MoVTe$_{4}$ (space group P$\bar{6}$m2, no. 187) by r2SCAN => total magnetic moment 1.00 μB/formula unit
Be$_{5}$NiO$_{4}$ (space group P$\bar{4}$m2, no. 115) by r2SCAN => total magnetic moment 0.00 μB/formula unit